Computed values

| Crystal | Symmetry | System | Functional | Result |
|---|---|---|---|---|
| Cd3HgS4 | P-43m, no. 215 | - | Boltzmann equation in r2SCAN+rVV10 | ratio of coherence conductivity κc to total lattice thermal conductivity κL at room temperature (BTE with the r2SCAN functional) 5.93 %; lattice thermal conductivity anisotropy ratio κ_max/κ_min at room temperature (BTE, r2SCAN) 1.00; minimum over directions of the lattice thermal conductivity κl at room temperature from r2SCAN Boltzmann transport 2.01 W m⁻¹ K⁻¹; average phonon broadening relative to mode frequency at room temperature from the BTE with the r2SCAN functional 2.54 %; average κL at room temperature (BTE, r2SCAN) 2.01 W m⁻¹ K⁻¹ |
| In2Te2S | I41md, no. 109 | hole carriers | r2SCAN + spin-orbit coupling | thermopower at room temperature for a doping level of 1e+18 cm⁻³ 475 μV/K; thermopower at room temperature for a doping level of 1e+19 cm⁻³ 290 μV/K; thermopower at room temperature for a doping level of 1e+20 cm⁻³ 158 μV/K; thermopower at room temperature for a doping level of 1e+21 cm⁻³ 64 μV/K |
| C12H8F2N2O2 | P-1, no. 2 | - | r2SCAN+rVV10 | n(N 2p) per atom summed over filled states 3.4; N 2p-band center vs. VBM (occupied states) -4.87 eV; n(F 2p) per atom summed over filled states 5.2; F 2p-band center vs. VBM (occupied states) -6.85 eV |
| MnZnO2 | I-42d, no. 122 | - | r2SCAN+U | max. atomic-sphere spin moment ms 4.01 Bohr magnetons; average spin splitting in the highest 1 eV of occupied states 0.018 eV; mean spin splitting ⟨ΔEs⟩ of the empty bands (lowest 1 eV) 0.00 eV; relative energy of the lowest-lying non-altermagnetic spin structure (lowest altermagnet taken as zero) 22 meV per magnetic atom |